DFT results

[r2SCAN with HSE06 band edges] MgSc2Se4 spinel, Co substitutional on Mg (CoMg): zero-phonon line for hole capture in charge state -1 = 1.79 eV, Franck–Condon relaxation energy on hole trapping by the -1 charge state = 0.20 eV, PL peak position for radiative hole capture by the -1 charge state = 1.59 eV, FWHM at 300 K of the luminescence from hole capture by a centre of charge -1 = 0.24 eV
[r2SCAN] hexagonal Ba3CrS5(10-10) surface (P63/mcm), terminated by Ba over S: m_loc of the uppermost Cr sites = 2.72 μ_B
[HSE06] c-In2O3, Hf-Zn pair (HfIn–ZnIn) (remark: shallow levels aren't counted): highest thermodynamically stable charge state = 1 e, lowest stable charge state q_min = 0 e
[r2SCAN+U] monoclinic Li2NiO3 (C2/m): second-order elastic constant C46 = -2.5 GPa
[DD-r2SCANH with spin-orbit coupling] Ag2AlBSe4 (I-4): smallest vertical gap relative to the band gap Eg, both from DD-r2SCANH = 0.01 eV
[r2SCAN+U] monoclinic Na2MnGeO4(010) surface (Pc), terminated by NaMnO over O, O and Ge, from the bulk band edges: surface electron affinity = 2.41 eV
[rVV10] triclinic C4H5F3O3 (P-1), at 6 GPa (remark: doubtful): harmonic mean of the directional hole effective masses = 2.421 m₀
[HSE06] substitutional C impurity (Ge or Si site) at the Ge-on-Si(110) interface, 1.59×10¹⁴ per cm²: segregation energy from bulk Si = -0.08 eV, segregation energy from bulk Ge = -0.26 eV, partitioning energy (bulk Ge minus bulk Si) = 0.18 eV, change in the band-edge discontinuities (Ge side minus Si side) = 0.00 eV
[r2SCAN] Sc4TaN5 (C2/m): α²F-weighted log-average phonon energy from r2SCAN = 29.2 meV, London magnetic penetration depth of the defect-free crystal from r2SCAN = 48 nm, ξ_clean (r²SCAN) = 355 nm, relative spread of the superconducting gap Δk across the Fermi surface in r2SCAN = 336 %, electron–phonon coupling constant times mean square phonon energy in r2SCAN = 935 meV²
[HISS] tetragonal ZrTi2C3(110) surface (I4/mmm), 4.4 Å film: near-Fermi-level density of states (DOS, window half-width ≈ 0.2 eV) = 0.047 states/eV per atom
[r2SCAN+rVV10 with HSE06 band edges] GaS (0001) [P63/mmc]/KrF2 (101) [I4/mmm] heterostructure: valence-band edge of GaS above that of KrF2 = 3.78 eV, conduction-band edge of GaS above that of KrF2 = 1.42 eV
[r2SCAN] tetragonal Ti2FeNiBi2 (I-42d): calculated band gap = 0.22 eV
[r2SCAN] hexagonal MnPtGa (P-62m): λ at the reflectance dip = 740 nm, R at the reflectance dip = 47 %
[r2SCAN] trigonal Mg5HgS4Se2 (P3m1), -3% biaxial strain in the (11-20) plane: effective mass of electrons = 0.26 m₀
[r2SCAN+rVV10] monolayer PdS2 contacted by NbC (100): Wad (unrelaxed) = 0.946 J m⁻², interface distance d = 2.704 Å, contact work function = 3.703 eV, vacuum-level shift ΔE_vac upon sheet adsorption = 0.773 eV
[r2SCAN] orthorhombic Ca3Pt2Ga3 (Cmcm): color coordinate L* = 76, CIELAB a* = 0.00, colour coordinate b* = 2, C* = 2
[optB86b-vdW] rhombohedral Nb3Ru4In (R-3m) (remark: doubtful: it includes the strain energy of another functional's geometry): formation enthalpy = -0.23 eV atom⁻¹
[r2SCAN] rhombohedral ScRh3Si7 (R-3c): plasma frequency ωp = 1.75 eV, root-mean-square Fermi velocity = 3.60 ×10⁵ m/s, interconnect figure of merit ρλ = 63.7 ×10⁻¹⁶ Ω m², smallest principal plasma frequency = 1.18 eV, maximum Drude plasma frequency = 1.97 eV, ρλ product along the best axis = 51.0 ×10⁻¹⁶ Ω m²
[r2SCAN] orthorhombic Zr2Te (Pnma): D(EF) with spin-orbit interaction = 0.63 per eV per atom
[r2SCAN+SOC] orthorhombic Ba(BF4)F (Pmn21), electrons as charge carriers: Seebeck coefficient at 600 K and a carrier concentration of 1e+18 cm⁻³ = -519 uV/K, Seebeck coefficient at 600 K and a carrier concentration of 1e+19 cm⁻³ = -323 uV/K, Seebeck coefficient at 600 K and a carrier concentration of 1e+20 cm⁻³ = -145 uV/K, Seebeck coefficient at 600 K and a carrier concentration of 1e+21 cm⁻³ = -67 uV/K
[r2SCAN] cubic ScFe4Zn (F-43m): Sc 3d projected DOS at the Fermi level (states/eV per Sc atom) = 0.29, Fe 3d projected DOS at the Fermi level (states/eV per Fe atom) = 0.44, Zn 3d projected DOS at the Fermi level (states/eV per Zn atom) = 0.011
[r2SCAN with HSE06 band edges] LaZnPO (P4/nmm), O vacancy (remark: further charges may be stable): zero-phonon line for hole capture in charge state +1 = 0.90 eV, Franck–Condon relaxation energy on hole trapping by the +1 charge state = 0.49 eV, mean phonon energy ħω for hole capture at q = +1 = 33 meV, lower bound on the Huang–Rhys factor S for hole capture in charge state +1 = 15.0, ΔEb (classical, nonradiative hole capture, q = +1) = 0.08 eV, PL peak position for radiative hole capture by the +1 charge state = 0.41 eV
[r2SCAN+rVV10] orthorhombic Cd2ZnTe2Se (Cmc21), at 300 K: κph = 3.5 W/(m K), lattice contribution to thermal conductivity in the isotopically pure limit = 3.5 W/(m K), lattice thermal conductivity at a grain size of 100 nm = 1.7 W/(m K), thermal diffusivity α (lattice only) = 2.6 mm²/s, heat capacity at constant volume (Cv) = 1.33 MJ/(m³ K), heat-capacity-weighted anharmonic linewidth-to-frequency ratio in percent = 2.1
[r2SCAN+D3(BJ)-ATM] Ca2ScPt7P3 (I-4m2), neutral Pt vacancy (site 1 of 4), 26-atom cell, from the pure elements (remark: doubtful: it includes the strain energy of another functional's geometry): formation energy = 2.41 eV
[r2SCAN] ZrCu4ZnAl2 (R-3m): density of states at the Fermi energy = 0.37 per eV per atom
[r2SCAN+U] AlWO4 (P21/c): rms vibrational amplitude of aluminum along a single axis at T = 298 K = 0.060 Å, rms vibrational amplitude of tungsten along a single axis at T = 298 K = 0.050 Å, rms vibrational amplitude of oxygen along a single axis at T = 298 K = 0.066 Å
[r2SCAN] hexagonal NbPtGa (P-6m2): optical reflectivity R at 450 nm = 58 %, optical reflectivity R at 550 nm = 55 %, optical reflectivity R at 633 nm = 53 %, optical reflectivity R at 650 nm = 53 %
[SG4] W4Mo4Cr (Fmmm), (010) surface, 4.7 Å film (remark: doubtful: it includes the strain energy of another functional's geometry): surface energy per unit area = 3.82 J m⁻²
[HSE06] orthorhombic Na3SI (Pnma): calculated minimum direct band gap = 3.56 eV
[r2SCAN+D3(BJ)] 2H-SnS2, +1.6% uniaxial strain along [11-20], other dimensions held: strain energy per atom = 2.291 meV/atom, uniaxial stress σ (positive in tension) = 2.045 GPa
[HSE06] monoclinic CuV(PO4)2 (P21/m): calculated minimum direct band gap = 2.74 eV
[Boltzmann equation in r2SCAN, with Tl's mass set to 23] cubic Tl2GaTi(AsO4)3 (P213), temperature: 300, mass of: Tl, mass: 23.0: orientation-averaged phonon thermal conductivity at 300 K from the Boltzmann transport equation using r²SCAN and a modified mass for one element = 1.37 W/(m K), lattice thermal conductivity along the most conductive direction at 300 K (BTE, r2SCAN, atomic mass of one element changed) = 1.37 W/(m K), minimum over directions of the lattice thermal conductivity κl at 300 K from r2SCAN Boltzmann transport with mass substitution on one element = 1.37 W/(m K), lattice thermal conductivity anisotropy κ_max/κ_min at 300 K with one element's mass changed (BTE, r2SCAN) = 1.00, isotopically pure average lattice thermal conductivity at 300 K (r2SCAN, BTE, one element's mass changed) = 1.37 W/(m K), mean relative phonon linewidth at 300 K (BTE, r2SCAN, one element's mass changed) = 7.39 %